SrCuAs in P6_3/mmc; TM; average volume per atom: 21.8 Å3/atom
Ti13Ni2(010) in P-1, 12.8 Å slab; r2SCAN; γ_surf: 2.22 J/m²
SrSnIrO6 in P-31c; r2SCAN; per-axis rms displacement of Sr atoms from equilibrium at 0 K: 0.042 angstrom; per-axis rms displacement of Sn atoms from equilibrium at 0 K: 0.033 angstrom; per-axis rms displacement of Ir atoms from equilibrium at 0 K: 0.028 angstrom; per-axis rms displacement of O atoms from equilibrium at 0 K: 0.057 angstrom
Sr5Ga6O14 in P2_1/c; r2SCAN; 11 component of the elastic stiffness tensor in Voigt notation: 148 GPa; 12 component of the elastic stiffness tensor in Voigt notation: 77.5 GPa; 13 component of the elastic stiffness tensor in Voigt notation: 59.0 GPa; 22 component of the elastic stiffness tensor in Voigt notation: 171 GPa; 23 component of the elastic stiffness tensor in Voigt notation: 65.4 GPa; 33 component of the elastic stiffness tensor in Voigt notation: 172 GPa
K5(CN2)3 in Im-3m; r2SCAN; computed band gap: 0.00 eV
BaCa6O(PO4)4 in R-3m, electrons; HSE06 + SOC; Seebeck coefficient S at T = 600 K and doping concentration 1e+18 cm⁻³: -513 μV/K; Seebeck coefficient S at T = 600 K and doping concentration 1e+19 cm⁻³: -317 μV/K; Seebeck coefficient S at T = 600 K and doping concentration 1e+20 cm⁻³: -139 μV/K; Seebeck coefficient S at T = 600 K and doping concentration 1e+21 cm⁻³: -30 μV/K
ScRh2B2 in I4/mmm; r2SCAN; optical reflectivity R at 450 nm: 50 %; optical reflectivity R at 550 nm: 57 %; optical reflectivity R at 633 nm: 56 %; optical reflectivity R at 650 nm: 56 %
Ac2MnSnO6 in C2/m; HSE06; highest Mn on-site moment magnitude within atom-centered spheres: 4.21 μB
Ca2MgSi2O7 in P-42_1m, hole-type charge carriers; r²SCAN + SOC; Seebeck coefficient S at T = 300 K and doping concentration 1e+18 cm⁻³: 761 μV/K; Seebeck coefficient S at T = 300 K and doping concentration 1e+19 cm⁻³: 563 μV/K; Seebeck coefficient S at T = 300 K and doping concentration 1e+20 cm⁻³: 367 μV/K; Seebeck coefficient S at T = 300 K and doping concentration 1e+21 cm⁻³: 185 μV/K
ScUZr2N4 in P2/m; r2SCAN; Sc–N nearest-neighbor distance: 2.28 angstrom; Zr–N nearest-neighbor distance: 2.29 angstrom; U–N nearest-neighbor distance: 2.32 angstrom
Ba2MgAs2 in Cmc21, at 300 K; r²SCAN+rVV10; median mean free path (MFP) of heat-conducting phonons: 38 nm; median vg (heat carriers): 2.0 km/s; τ_median of heat-conducting phonons: 18 ps
Sn2O4Se in Cm; r²SCAN+rVV10; average volume per atom: 14.2 Å3/atom
K3Nb(O2)4 in I-42m, hole-type charge carriers; HSE06 + SOC (remark: The holes are so heavy that they may hop rather than move in bands, which the calculation assumes); peak relaxation-time-normalized power factor at 300 K: 11 ×10¹⁰ W/(m K² s); peak relaxation-time-normalized power factor at 600 K: 12 ×10¹⁰ W/(m K² s); peak relaxation-time-normalized power factor at 900 K: 11 ×10¹⁰ W/(m K² s)
La3CuO2S3 in Pnma, Zr_La defect, multiplicity 4, Wyckoff letter c, fractional position 0.29, 0.25, 0.39; HSE06 (remark: further charges may be stable); (+/0) level relative to the valence band maximum: 1.80 eV; (+/0) level's depth below the conduction band minimum: 0.03 eV
Bi2PdO4 in P4/ncc, hole-type charge carriers; r²SCAN + SOC (remark: The undoped crystal's own electrons and holes change the coefficient by 10 μV/K or more up to 10¹⁹ per cm³ at 300 K, up to 10²⁰ at 600 K and up to 10²⁰ at 900 K, and the second set's often at heavier doping and lower temperature too. Those values hang on the gap, and on giving electrons and holes the same relaxation time. r2SCAN usually makes a gap too narrow. HSE06 gives these bands a gap of 1.43 eV); peak relaxation-time-normalized power factor at 300 K: 29 ×10¹⁰ W/(m K² s); peak relaxation-time-normalized power factor at 600 K: 43 ×10¹⁰ W/(m K² s); peak relaxation-time-normalized power factor at 900 K: 48 ×10¹⁰ W/(m K² s)
Mn2MoGa in P4/mmm; r2SCAN; optical reflectivity R at 450 nm: 51 %; optical reflectivity R at 550 nm: 51 %; optical reflectivity R at 633 nm: 46 %; optical reflectivity R at 650 nm: 45 %